First-principles data

| Compound | Space group | Theory | Result |
|---|---|---|---|
| Zn₂GaBiO₆ (zinc gallium bismuth oxide) | R3, rhombohedral | WC | unit cell volume (hexagonal axes) 333.5 Å³; number of formula units Z 3 |
| Sr₂LaNbO₆ (strontium lanthanum niobium oxide) | P4/mmm, tetragonal | MACE-MPA-0 (machine-learned potential) | unit cell volume 165.3 Å³; number of formula units Z 1 |
| OsIrAl2 | Fm-3m | DFT (r2SCAN) | unit cell volume (16 atoms) 214.4 Å³ |
| LiIn₅Se₈ (lithium indium selenide) | R3̄m, rhombohedral | DFT (r2SCAN) | unit cell volume (hexagonal axes) 1087 Å³; number of atoms in the cell 42 |
| Hf-Ru-Ga compound Hf₆RuGa₂ | P6̄2m, hexagonal | DFT (r2SCAN) | unit cell volume (9 atoms) 176.1 Å³ |
| 2H-CrS₂ | - | DFT (LDA) | unit cell volume 93.19 Å³; number of formula units Z 2; volume per atom 15.53 Å³ |
| Ti₂AgC (titanium silver carbide) | R3̄m, rhombohedral | DFT (r2SCAN) | unit cell volume (hexagonal axes, 12 atoms) 169.6 Å³ |
| ordered Sc₀.₂₅Al₀.₇₅N | R3m, rhombohedral | hybrid DFT (HSE06) | unit cell volume (hexagonal axes, 24 atoms) 272.7 Å³; volume per atom 11.36 Å³ |
| NaInO₂ (sodium indium oxide) | I4̄2d, tetragonal | DFT-PBE | unit cell volume 263.5 Å³; number of atoms in the cell 16 |
| Cs₂ZnH₄ (cesium zinc hydride) | Pnma, orthorhombic | r2SCAN+rVV10 | unit cell volume 575.4 Å³; number of formula units Z 4; volume per atom 20.55 Å³ |
| Ni-Cu-Al compound NiCu₂Al | I4̄m2, tetragonal | r2SCAN+rVV10 | unit cell volume 92.25 Å³; number of formula units Z 2 |
| Mn₂Si₅ (manganese silicide) | P4/mmm, tetragonal | MACE-MPA-0 (machine-learned potential) | unit cell volume (Z = 2) 190.5 Å³ |
| Rh₄Si₅Se₃ | P1, triclinic | r2SCAN+rVV10 | unit cell volume (Z = 1) 199.1 Å³ |
| cubic BP | - | rev-vdW-DF2 | unit cell volume (8 atoms) 93.21 Å³ |
| Tl₂VF₅ (thallium vanadium fluoride) | Cmcm, orthorhombic | PBE+U | unit cell volume 665.6 Å³; number of formula units Z 4 |
| TiO₂ (titanium oxide) | P6₃/mmc, hexagonal | DFT (LDA) | unit cell volume 284.4 Å³; number of atoms in the cell 12; volume per atom 23.70 Å³ |